DFT results

PBEsol+DMFT gives RuWCN (Amm2) a Sommerfeld parameter γ of 4.184 mJ/(mol K²). r²SCAN+U predicts that Ni$_3$CoF$_8$ (C222) has a C$_V$,m at 50 K of 37 J/(mol K), a C$_V$,m at 100 K of 109 J/(mol K), a C$_V$,m at 200 K of 210 J/(mol K), a C$_V$,m at 298 K of 252 J/(mol K), a C$_V$,m at 600 K of 287 J/(mol K) and a C$_V$,m at 1000 K of 294 J/(mol K). PBEsol+DMFT gives ordered Ba$_{0.5}$Sr$_{0.5}$FeCoP$_2$ (C222) (2/2 SL) a Sommerfeld parameter γ of 6.975 mJ/(mol K²). r²SCAN, quasi-harmonic to first order, at constant pressure, with the electrons' part, if any predicts that B27 TiSi has a constant-pressure heat capacity C$_p$ at 300 K computed with the r2SCAN functional of 42.8 J/(mol K). Measurements on TiSi (Pnma) find a heat capacity of 45.4 J/(mol K) (298 K).